Calculated properties

tetragonal Rb₃TeF₇ (space group P4/mbm); r²SCAN; electric field gradient Vzz at Te 2.08 ×10²¹ V/m²; (Vxx − Vyy)/Vzz at the Te site 0.56
rhombohedral Rb₆GeBr₈ (space group R3̄); r2SCAN+rVV10; electric field gradient Vzz at Rb 1.66 ×10²¹ V/m²; (Vxx − Vyy)/Vzz at the Rb site 0.81; Rb quadrupolar coupling constant CQ (absolute value) 5.36 MHz; highest zero-field quadrupole resonance frequency of the Rb nuclei 2.96 MHz; electric field gradient Vzz at Ge 0.28 ×10²¹ V/m²; (Vxx − Vyy)/Vzz at the Ge site 0.00